Simulation summary

At the HSE06 level, monoclinic Fr4O4Rh (C2/m) shows a theoretical smallest valence-to-conduction band separation at the same k-point of 2.47 eV.
At the optB86b-vdW level, rhombohedral MnPSe3 (R-3) shows a theoretical smallest valence-to-conduction band separation at the same k-point of 0.97 eV. Experimentally, it has an optical gap of 2.5 eV.
According to HSE06, monoclinic Cl6In5Li (C2/m) has a theoretical smallest valence-to-conduction band separation at the same k-point of 1.34 eV and a theoretical band gap with SOC of 1.06 eV.
At the DD-r2SCANH with spin-orbit coupling level, δ-CsI3Sn (cell and ions relaxed in r2SCAN+rVV10) shows a theoretical smallest valence-to-conduction band separation at the same k-point of 3.19 eV.
At the HSE06 level, orthorhombic BrKO4 (Pnma) shows a theoretical smallest valence-to-conduction band separation at the same k-point of 5.67 eV and a theoretical band gap with SOC of 5.64 eV.
According to HSE06, orthorhombic Na2O4Pd3 (Immm) has a theoretical smallest valence-to-conduction band separation at the same k-point of 2.01 eV and a theoretical band gap with SOC of 1.98 eV.
According to r²SCAN, BaBi3O4SeI (C2/m) has a theoretical smallest valence-to-conduction band separation at the same k-point of 2.05 eV.
According to HSE06, tetragonal KLi2RbTe2 (P4mm) has a theoretical smallest valence-to-conduction band separation at the same k-point of 3.24 eV, a theoretical band gap with SOC of 2.95 eV and a theoretical lowest direct energy gap with spin–orbit effects of 2.97 eV.